[r2SCAN+rVV10] Cm(NO₃)(SO₄)·3H₂O in P2₁/m, monoclinic: total magnetization = 0.00 μB per formula unit
[r2SCAN+rVV10] FrCmSe₄ in P4/nbm, tetragonal: total magnetization = 0.00 μB per formula unit
[r2SCAN+rVV10] CsCm₂Br₆ in P-31m, trigonal: total magnetization = 0.00 μB per formula unit